We ran DFT-PBEsol on LiNiC2O6 (#148) and found that its V/N is 8.7 A^3/atom.

When Pt2WO5 (#51) is calculated with DFT-r2SCAN, the calculated direct band gap is 0.33 eV.

In the lab, CsReO4 (Pnma) shows a density of 4.99 g/cm³ (orthorhombic H0_4) and a formation enthalpy of -1076 kJ/mol (298 K). When CsReO4 (#62) is calculated with DFT-r2SCAN, the E_hull is 0.0 meV/atom, the atomisation energy per atom is 5.32 eV/atom, the mass per unit volume is 5.15 g/cm³ and the heat of formation with spin-orbit effects included is -2.044 eV/atom.

We ran r2SCAN+rVV10 with HSE06 band edges on a Ge-for-As substitution in CdAs2 (#98) and found that its number of unpaired spins in charge state 0 is 1 and its number of unpaired spins in charge state -1 is 0.00.

We ran DFT-r2SCAN on GaOF (#92) and found that its K0 is 93 GPa.

When Ba4FeNbO8 (#65) is calculated with DFT-HSE06, the net spin moment is 0.00 μB/atom.

When LaNiO3 (R-3c) is calculated with DFT-HSE06, the calculated band gap in one spin channel is 3.81 eV.

When Cs2RuO4 (#62) is calculated with r2SCAN+DMFT at 600 K with no U on the anions (remark: as a metal, which may be false), the paramagnetic band gap in the DMFT optical calculation is 0.0 eV.

When p-type carriers in YBiO3 (#62) is calculated with r2SCAN + SOC, the maximum PF/τ at 300 K is 5.1 ×10¹⁰ W/(m K² s), the maximum PF/τ at 600 K is 14 ×10¹⁰ W/(m K² s) and the maximum PF/τ at 900 K is 22 ×10¹⁰ W/(m K² s).

When Mg2Ir5SiB2 (#127) is calculated with DFT-r2SCAN, the density of states at the Fermi level with spin-orbit coupling is 0.12 per eV per atom and the spin-orbit-corrected cohesive energy E_coh is 5.87 eV/atom.

When HfAgSi (#187) is calculated with DFT-r2SCAN, the interband ε2 at 0.5 eV is 22, the interband ε2 at 0.75 eV is 24, the interband ε2 at 1 eV is 29, the interband ε2 at 1.25 eV is 38, the interband ε2 at 1.5 eV is 36 and the interband ε2 at 2 eV is 22.

When durangite (NaAl(AsO4)F) is calculated with DFT-r2SCAN, the b-axis electron effective mass is 0.43 mₑ, the electron m* at 29° relative to the c axis is 0.51 mₑ and the effective mass of conduction electrons along a direction inclined 29° to the reciprocal lattice vector a* is 0.54 mₑ.

We ran DFT-r2SCAN on Pd6GeSb2 (#189) and found that its spectral width of the hyperbolic regime is 0.00 eV and its mean imaginary part of the interband dielectric function from 800 to 2500 nm is 32.

We ran DFT-r2SCAN on Ti7Pd9Sb9 (P-4n2) and found that its net spin moment is 0.00 μB/atom.

We ran r2SCAN+rVV10 with HSE06 band edges on a Se vacancy defect in In4Se3 (#58) (4g position, fractional coordinates 0.34, 0.42, 0, growth environment where the defect forms most readily) (remark: further charges may be stable) and found that its energy of formation for net charge +2 with the electron chemical potential at the VBM is 0.92 eV, its energy of formation for net charge 0 with the electron chemical potential at the VBM is 0.92 eV, its energy of formation for net charge -1 with the electron chemical potential at the VBM is 1.83 eV and its energy of formation for net charge -2 with the electron chemical potential at the VBM is 2.74 eV.

We ran r2SCAN + SOC on beta-Ag2Se (remark: The undoped crystal's own electrons and holes change the coefficient by 10 μV/K or more up to 10²⁰ per cm³ at 300 K, up to 10²⁰ at 600 K and up to 10²¹ at 900 K, and the second set's often at heavier doping and lower temperature too. Those values, of which some even have their sign reversed, hang on the overlap, and on giving electrons and holes the same relaxation time. r2SCAN can close a real gap. HSE06 gives these bands no gap) and found that its Sc (undoped, 300 K) is -51 uV/K, its Sc (undoped, 600 K) is -62 uV/K and its Sc (undoped, 900 K) is -64 uV/K.

We ran CAM-B3LYP on Te2O2SeS (#6) ((001) in-plane biaxial strain of +2%, no out-of-plane cell relaxation) and found that its calculated band gap Eg is 4.80 eV.

We ran DFT-HSE06 on diffusion of the P_Te-Vac_Te complex in zinc-blende ZnTe (charge state +1) and found that its three-dimensional migration energy is 2.39 eV and its energy at the top of the highest solute-atom jump is 2.39 eV.

When V2FeGa (#216) is calculated with DFT-r2SCAN, the interband ε2 at 3 eV is 28 and the interband ε2 at 5 eV is 8.3.

When HfFeAl (#38) is calculated with PBEsol+DMFT at 600 K with a fixed double counting, the DMFT magnetic-ion character of the band-edge states (lesser of the two edge values, 0 if there is no gap or a broad band defines it) is 0.00 %.

When the (010) surface plane of CaRu2Ga3 (#63) is calculated with DFT-r2SCAN, the workfunction is 3.89 eV.

We ran DFT-r2SCAN on GdH2 (#225) and found that its elastic tensor component C11 is 125 GPa, its elastic tensor component C12 is 57.6 GPa and its elastic tensor component C44 is 67.2 GPa.

We ran DFT-r2SCAN on the (010) surface plane of GeSCl2 (#33) and found that its surface energy is 0.01 J/m².

When Y6P5F (C2/m) is calculated with DFT-r2SCAN, the elastic tensor component C11 is 154 GPa, the elastic tensor component C12 is 43.2 GPa, the elastic tensor component C13 is 52.1 GPa, the elastic tensor component C22 is 154 GPa, the elastic tensor component C23 is 51.5 GPa and the elastic tensor component C33 is 146 GPa.